Calculated properties

With r²SCAN+SOC, we obtain for Hg3 S2 Se1 [R3m] a volume of 26.9 Å³/atom.

With r2SCAN, we obtain for Nb1 Rh2 [Cmmm] a states at the Fermi level per eV per atom of its element (Nb 4d) of 0.74 and a states at the Fermi level per eV per atom of its element (Rh 4d) of 0.42.

Calculations on Al1 Y2 [P6₃/mmc] with r2SCAN yield a states at the Fermi level per eV per atom of its element (Y 4d) of 1.33 and a states at the Fermi level per eV per atom of its element (Al 3p) of 0.30.

With r²SCAN+U, we obtain for B2 Fe1 In1 O6 [R3̄] (300 K) a lattice thermal conductivity of 14 W/(m K), an isotopically pure lattice thermal conductivity of 14 W/(m K), a lattice thermal conductivity in 100 nm grains of 8.1 W/(m K), a lattice thermal diffusivity of 5.3 mm²/s, an isochoric heat capacity of 2.68 MJ/(m³ K) and a heat capacity weighted anharmonic linewidth percent of frequency of 1.1.